{"compound": "ordered Cs0.75K0.25", "space_group": "Fm-3m", "method": "r2SCAN", "cell volume [Å³]": 1725, "number of atoms in the cell": 16, "volume per atom [Å³]": 107.8}
{"compound": "RbBa2O6At", "space_group": "R-3", "method": "PBEsol", "cell volume V (hexagonal axes) [Å³]": 544.9, "number of atoms in the cell": 30}
{"compound": "ordered Sr0.5Ca0.5ZrO3", "space_group": "P4/mmm", "method": "PBEsol", "cell volume (10 atoms) [Å³]": 139.5, "volume per atom [Å³]": 13.95}
{"compound": "MnNbSi2", "space_group": "P21", "method": "MACE-MPA-0 (machine-learned potential)", "unit cell volume [Å³]": 115.2, "number of formula units Z": 2}
{"compound": "LaRuAl3", "space_group": "Pm-3m", "method": "MACE-MPA-0 (machine-learned potential)", "unit cell volume (5 atoms) [Å³]": 106.5}
{"compound": "BaPbZr2O6", "space_group": "P4/mmm", "method": "PBE", "cell volume (10 atoms) [Å³]": 149.1, "volume per atom [Å³]": 14.91}
{"compound": "XeF2", "space_group": "I4/mmm", "method": "rVV10", "unit cell volume [Å³]": 123.4, "number of atoms in the cell": 6}
{"compound": "Hg2ZnTe3", "space_group": "Imm2", "method": "PBEsol", "unit-cell volume [Å³]": 395.8, "number of formula units Z": 2}
{"compound": "WMo", "space_group": "Imma", "method": "PBE", "unit cell volume [Å³]": 127.8, "number of formula units Z": 4}
{"compound": "InGaAlP3", "space_group": "Cmc21", "method": "r2SCAN", "conventional cell volume (24 atoms) [Å³]": 528.9, "volume per atom [Å³]": 22.04}
{"compound": "Zr2(BO4)(AsO4)", "space_group": "I-4m2", "method": "r2SCAN", "unit cell volume [Å³]": 256.6, "number of atoms in the cell": 24, "volume per atom [Å³]": 10.69}
{"compound": "Ba2ScSnO6", "space_group": "P4/mmm", "method": "HISS", "conventional cell volume (10 atoms) [Å³]": 141.2}
{"compound": "MoAl2", "space_group": "I4/mmm", "method": "revPBE", "unit cell volume [Å³]": 93.98, "number of formula units Z": 2, "volume per atom [Å³]": 15.66}
{"compound": "Mo2Al", "space_group": "P-3m1", "method": "r2SCAN", "unit cell volume (3 atoms) [Å³]": 45.95}
{"compound": "UOIBr", "space_group": "Pc", "method": "r2SCAN+rVV10", "unit cell volume [Å³]": 206.6, "number of formula units Z": 2, "volume per atom [Å³]": 25.82}
{"compound": "HfGeO4", "space_group": "I-4m2", "method": "PBE", "volume of the unit cell (Z = 2) [Å³]": 150.7}
{"compound": "SrPbCl4", "space_group": "P4/mmm", "method": "PET-OMAD-S (machine-learned potential)", "cell volume V (6 atoms) [Å³]": 165.4, "volume per atom [Å³]": 27.57}
{"compound": "ordered Ba0.5Ca0.5MnO3", "space_group": "P4/mmm", "method": "PBE", "remark": "not the ground state", "volume of the conventional unit cell [Å³]": 115.5, "number of atoms in the cell": 10, "volume per atom [Å³]": 11.55}
{"compound": "SbNbS4", "space_group": "P-6m2", "method": "PBE+D3(BJ)", "unit cell volume [Å³]": 121.0, "number of formula units Z": 1, "volume per atom [Å³]": 20.16}
{"compound": "Pd2PtAl", "space_group": "P4/mmm", "method": "LAK", "volume of the conventional unit cell [Å³]": 61.46, "number of formula units Z": 1}
{"compound": "Zr3VC4", "space_group": "Pm-3m", "method": "PBEsol", "unit cell volume [Å³]": 94.65, "number of formula units Z": 1}
{"compound": "Hf2Sn3S4Se6", "space_group": "P3m1", "method": "r2SCAN+D3(BJ)", "cell volume [Å³]": 368.5, "number of formula units Z": 1, "volume per atom [Å³]": 24.57}
{"compound": "LiSiBO4", "space_group": "C2221", "method": "r2SCAN", "cell volume (Z = 4) [Å³]": 262.1}
{"compound": "Si2CGe", "space_group": "R3m", "method": "PBEsol", "unit cell volume (hexagonal axes) [Å³]": 356.3, "number of atoms in the cell": 24, "volume per atom [Å³]": 14.85}